## Al1 Mo2 O12 W3 (Cmmm, #65)
r2SCAN+U results
magnetisation with spins free to turn: 0.00 T
net moment per magnetic atom with spins free to turn: 0.00 μB